Q: What does DFT-r2SCAN give for Zn9Cu2Mg3 [No. 71]?
A: The formation energy relative to the convex hull is 74 meV/atom, the atomisation energy per atom is 1.95 eV atom⁻¹, the N(EF) is 0.25 per eV per atom, the Sommerfeld constant without mass enhancement is 8.3 mJ/(mol K²) and the calculated density is 6.11 g/cm^3.

Q: What does DFT-r2SCAN give for GaPtCa2O6 [No. 14]?
A: The formation energy relative to the convex hull is 49 meV/atom, the atomisation energy per atom is 5.02 eV atom⁻¹, the N(EF) is 0.42 per eV per atom, the Sommerfeld constant without mass enhancement is 10.0 mJ/(mol K²), the calculated density is 6.52 g/cm^3 and the formation enthalpy with spin-orbit coupling is -2.070 eV atom⁻¹.

Task: estimate the DFT-r2SCAN result for TiTc [Pm-3m].
Answer: formation energy relative to the convex hull 0.0 meV/atom, atomisation energy per atom 6.00 eV atom⁻¹, N(EF) 0.79 per eV per atom, Sommerfeld constant without mass enhancement 3.72 mJ/(mol K²) and calculated density 8.20 g/cm^3

Task: estimate the DFT-r2SCAN result for Ca2Cu2Sn [Immm].
Answer: formation energy relative to the convex hull 71 meV/atom, atomisation energy per atom 3.43 eV atom⁻¹, N(EF) 0.29 per eV per atom, Sommerfeld constant without mass enhancement 3.40 mJ/(mol K²), calculated density 4.95 g/cm^3 and formation enthalpy with spin-orbit coupling -0.389 eV atom⁻¹

Task: estimate the DFT-r2SCAN result for Al2ZnPtCa [No. 107].
Answer: formation energy relative to the convex hull 69 meV/atom, atomisation energy per atom 4.00 eV atom⁻¹, N(EF) 0.47 per eV per atom, Sommerfeld constant without mass enhancement 5.50 mJ/(mol K²), calculated density 6.18 g/cm^3 and formation enthalpy with spin-orbit coupling -0.703 eV atom⁻¹

Task: estimate the DFT-r2SCAN result for Ga4ZnIr5 [No. 123].
Answer: formation energy relative to the convex hull 13 meV/atom, atomisation energy per atom 5.28 eV atom⁻¹, N(EF) 0.15 per eV per atom, Sommerfeld constant without mass enhancement 3.5 mJ/(mol K²), calculated density 15.76 g/cm^3 and formation enthalpy with spin-orbit coupling -0.409 eV atom⁻¹

Q: What does DFT-r2SCAN give for Pt9MnSb2 [No. 123]?
A: The formation energy relative to the convex hull is 62 meV/atom, the atomisation energy per atom is 5.25 eV atom⁻¹, the N(EF) is 0.36 per eV per atom, the Sommerfeld constant without mass enhancement is 10.1 mJ/(mol K²), the calculated density is 17.66 g/cm^3 and the formation enthalpy with spin-orbit coupling is -0.255 eV atom⁻¹.

Task: estimate the DFT-r2SCAN result for Sn3AuY3 [No. 12].
Answer: formation energy relative to the convex hull 66 meV/atom, atomisation energy per atom 4.49 eV atom⁻¹, N(EF) 0.44 per eV per atom, Sommerfeld constant without mass enhancement 7.28 mJ/(mol K²), calculated density 7.57 g/cm^3 and formation enthalpy with spin-orbit coupling -0.843 eV atom⁻¹

Task: estimate the DFT-r2SCAN result for InZn2La8 [No. 12].
Answer: formation energy relative to the convex hull 27 meV/atom, atomisation energy per atom 3.59 eV atom⁻¹, N(EF) 1.01 per eV per atom, Sommerfeld constant without mass enhancement 26.1 mJ/(mol K²) and calculated density 6.45 g/cm^3

Task: estimate the DFT-r2SCAN result for CrMn3Na4Se8 [No. 166].
Answer: formation energy relative to the convex hull 2 meV/atom, atomisation energy per atom 3.39 eV atom⁻¹, N(EF) 0.32 per eV per atom, Sommerfeld constant without mass enhancement 12.3 mJ/(mol K²) and calculated density 4.60 g/cm^3

Q: What does r²SCAN+U give for SrV6O11 [Cmcm]?
A: The formation energy relative to the convex hull is 6 meV/atom, the N(EF) is 0.07 per eV per atom, the Sommerfeld constant without mass enhancement is 3.1 mJ/(mol K²) and the calculated density is 4.95 g/cm^3.

Task: estimate the DFT-r2SCAN result for Al3La8Ge9 [No. 12].
Answer: formation energy relative to the convex hull 72 meV/atom, atomisation energy per atom 4.65 eV atom⁻¹, N(EF) 0.41 per eV per atom, Sommerfeld constant without mass enhancement 19.4 mJ/(mol K²) and calculated density 6.19 g/cm^3

Task: estimate the r²SCAN+rVV10 result for La4BiCl5 [C2/m].
Answer: formation energy relative to the convex hull 138 meV/atom, atomisation energy per atom 4.68 eV atom⁻¹, N(EF) 0.43 per eV per atom, Sommerfeld constant without mass enhancement 10.2 mJ/(mol K²), calculated density 5.11 g/cm^3 and formation enthalpy with spin-orbit coupling -2.072 eV atom⁻¹

Task: estimate the DFT-r2SCAN result for InAu3Ca2 [No. 69].
Answer: formation energy relative to the convex hull 57 meV/atom, atomisation energy per atom 3.51 eV atom⁻¹, N(EF) 0.46 per eV per atom, Sommerfeld constant without mass enhancement 6.48 mJ/(mol K²), calculated density 9.37 g/cm^3 and formation enthalpy with spin-orbit coupling -0.715 eV atom⁻¹

Q: What does DFT-r2SCAN give for Zn2Pd9Co [No. 123]?
A: The formation energy relative to the convex hull is 41 meV/atom, the atomisation energy per atom is 3.92 eV atom⁻¹, the N(EF) is 0.99 per eV per atom, the Sommerfeld constant without mass enhancement is 28.0 mJ/(mol K²) and the calculated density is 11.01 g/cm^3.

Q: What does DFT-r2SCAN give for rock-salt TbSe [Fm-3m]?
A: The formation energy relative to the convex hull is 0.0 meV/atom, the N(EF) is 0.47 per eV per atom, the Sommerfeld constant without mass enhancement is 2.22 mJ/(mol K²) and the calculated density is 8.25 g/cm^3.